DFT results

Crystal, Space group, Case, Functional, Remark, Result
tetragonal NbO₅As, P4/n, -, r²SCAN with HSE06 band edges, only lower bounds, p-type pinning energy E_pin(p) − E_VBM 2.00 eV
CaPdGa, Pbcm, -, r2SCAN meta-GGA, -, hyperbolic bandwidth 0.00 eV; average interband dielectric loss factor ε″ over the 800–2500 nm band 38
SnGeSe2, R3m, -, r²SCAN+rVV10, -, average Bader volume of Sn 27.3 Å3; average Bader volume of Ge 19.5 Å3; average Bader volume of Se 29.7 Å3
rhombohedral Zn₃Cu₆As₄S₁₂, R3, "N(S), 9b (0.11, 0.36, 0.74)", DD-RSH-CAM, -, acceptor ionization energy (0/-1) 0.69 eV; acceptor level (0/-1) below Ec 1.26 eV
hexagonal NbNaTe₂, P6₃/mmc, -, r²SCAN+rVV10, -, mean atoms-in-molecules (AIM) charge on Na 0.84 e; mean atoms-in-molecules (AIM) charge on Nb 1.13 e; mean atoms-in-molecules (AIM) charge on Te -0.98 e
orthorhombic Zn₂BaSi₂O₇, Cmcm, self-trapped hole, r2SCAN meta-GGA, -, self-trapping energy 0.54 eV; height of the level above the top of the valence band 1.79 eV; lattice distortion energy 1.25 eV; migration barrier 0.11 eV
monoclinic Sn₅PbCl₁₂, C2/m, -, r²SCAN+rVV10, -, mean atoms-in-molecules (AIM) charge on Pb 1.34 e; mean atoms-in-molecules (AIM) charge on Sn 1.35 e; mean atoms-in-molecules (AIM) charge on Cl -0.67 e
"amorphous O-Y (40 at.% Y, balance O)", -, "Nb(Y), averaged over sites", HSE06 hybrid DFT, this method missed its lab check; a learned potential made the glass; only 3 of 6 sites gave a value, "unrelaxed charge transition level from E_VBM, +1 → 0 in the +1 geometry 5.42 eV; energy separation from the vertical +1 → 0 level up to the conduction band edge -0.16 eV"
orthorhombic AlGa₂N₂P, Imm2, -, revPBE0, -, theoretical minimum direct band gap 2.000 eV
trigonal Sn₃ZrS₇Te, P3m1, +0.8% [11̄00] uniaxial strain, DFT-LDA, -, "near-Fermi-level density of states (DOS, window half-width ≈ 0.4 eV) 0.164 states/eV per atom"
HfAu3, Pmmn, -, r2SCAN meta-GGA, -, SC gap 0.019 meV; λL 49 nm; coherence length 5000 nm; Sommerfeld constant γ including the electron-phonon factor (1 + λ) 5.2 mJ/(K² mol of formula units); electronic density of states N(EF) for both spin directions 0.40 per eV per atom; plasma frequency 4.8 eV
orthorhombic Ga₄Sb₂O₉, Pbam, -, r²SCAN shifted to the HSE06 gap, -, "direct absorption onset at α = 1 μm⁻¹ 4.60 eV; theoretical E_onset − Eg 0.55 eV; direct absorption onset at α = 10 μm⁻¹ 4.98 eV; linear absorption coefficient (direct transitions, 589 nm) 0.00 per μm; limiting efficiency of a 0.5-micrometre-thick solar cell based on the direct absorption spectrum 0.0 %"
tetragonal FeIn₂Se₄ (iron indium selenide), I4̄2m, -, PET-OMat-S (machine-learned potential), -, single-crystal elastic constant C44 21.75 GPa; Poisson's ratio (Hill) 0.263; longitudinal wave velocity of the polycrystalline aggregate 3.065 km s⁻¹; transverse wave speed cT in a polycrystalline solid 1.739 km s⁻¹; Debye characteristic temperature from elastic data 188.3 K
triclinic CdRbGeAs₂, P1̄, -, r²SCAN+rVV10, -, splitting of the top two valence bands 0.30 eV
orthorhombic ZnCa₂BaS₄, Cmcm, "V(S), Wyckoff site 4a, (x, y, z) = (0, 0, 0), atomic chemical potentials minimizing the defect formation energy", r²SCAN with HSE06 band edges, "further charges may be stable; The perfect crystal gains by a distortion that a defect or a carrier set off in another calculation, so it is probably unstable at 0 K, and these numbers are for the undistorted form", midgap formation energy 0.98 eV
orthorhombic ZrInCoSe₃, Cmcm, -, r2SCAN meta-GGA, -, spin-wave velocity along the fastest direction 17 km s⁻¹
rhombohedral Ga₂IrBa₂, R3̄m, -, r²SCAN+rVV10, -, volume 31.0 Å³ per atom
triclinic SnSr₄N₄(1 0 1), P1̄, -, r2SCAN meta-GGA, -, surface energy σ 0.82 J/m^2
Cu5Au2Zn4, C2/m, -, r2SCAN meta-GGA, -, electron occupation of the 3d subshell per copper atom 9.8; mean energy of the filled copper 3d states measured from the Fermi level -3.08 eV; electron occupation of the 5d subshell per gold atom 9.8; mean energy of the filled gold 5d states measured from the Fermi level -5.28 eV; electron occupation of the 3d subshell per zinc atom 10; mean energy of the filled zinc 3d states measured from the Fermi level -7.82 eV
orthorhombic PdMnAgO₄, Imma, -, r²SCAN+U, -, bulk modulus B 149 GPa
orthorhombic Sn₂Rh, Cmce, -2% [100] uniaxial strain, PET-MAD-S 1.6 (machine-learned potential), -, strain-induced change in total energy 3.384 meV per atom; longitudinal stress in uniaxial tension (+) or compression (−) -2.715 GPa
tetragonal TiSc₄N₅(1 1 0), I4/mmm, "top layer TiSc4N5, then TiSc4N5", r2SCAN meta-GGA, -, surface energy σ 1.32 J/m^2
orthorhombic Zn₂RhSr₃, Pnma, -, r2SCAN meta-GGA, -, average Bader volume of Sr 24.2 Å3; average Bader volume of Rh 32.9 Å3; average Bader volume of Zn 37.7 Å3
trigonal NiCd₂O₃, P3̄m1, -, DFT-LDA, -, magnetization M 0.33 μ_B/atom
kumtyubeite (Ca₅Si₂O₈F₂), -, -, r2SCAN meta-GGA, -, shear modulus 45 GPa; Young's modulus 116 GPa
orthorhombic Sn₂Ni₂TaY, Pmn2₁, -, r2SCAN meta-GGA, -, EFG Vzz (Y) -2.19 ×10²¹ V/m²; quadrupole asymmetry parameter for yttrium 0.96; EFG Vzz (Ta) -6.05 ×10²¹ V/m²; quadrupole asymmetry parameter for tantalum 1; Ta quadrupolar coupling magnitude 464 MHz; Ta NQR frequency ν_NQR (highest line) 88.7 MHz
Rb2AuBr7, I4/mmm, -, r²SCAN+rVV10, -, energy above the convex hull 38 meV per atom; atomisation energy per atom 2.49 eV per atom; ρ_calc 4.40 g/cc; DFT+SOC formation energy -0.903 eV per atom
tetragonal Al₄Au₃IrLa₂, P4̄m2, -, r2SCAN meta-GGA, -, DOS(EF) 0.52 per eV per atom
TaPd5Au2, I4/mmm, -, r2SCAN meta-GGA, -, EFG Vzz (Ta) -5.39 ×10²¹ V/m²; quadrupole asymmetry parameter for tantalum 0.00; Ta quadrupolar coupling magnitude 413 MHz; Ta NQR frequency ν_NQR (highest line) 88.6 MHz
tetragonal Pd₅HfSb, P4/mmm, 121Sb Mössbauer spectrum, r2SCAN meta-GGA, -, Sb IS vs. InSb 1.13 mm/s; e²qQ for Sb -0.89 mm/s; EFG Vzz (Sb) 2.02 ×10²¹ V/m²; quadrupole asymmetry parameter for antimony 0.00
tetragonal Ga₅FeTi, P4/mmm, -, r2SCAN meta-GGA, -, EFG Vzz (Ti) -1.63 ×10²¹ V/m²; quadrupole asymmetry parameter for titanium 0.00; Ti quadrupolar coupling magnitude 9.71 MHz; Ti NQR frequency ν_NQR (highest line) 2.08 MHz; EFG Vzz (Fe) 3.17 ×10²¹ V/m²; quadrupole asymmetry parameter for iron 0.00
hexagonal Co₁₂Ca₂P₇, P6̄, -, "r²SCAN+DMFT at 600 K with a fixed double counting, paramagnetic, with an assumed rate for phonons", sensitive to the assumed scattering, Seebeck coefficient S at T = 600 K from dynamical mean-field theory -38.5 μV/K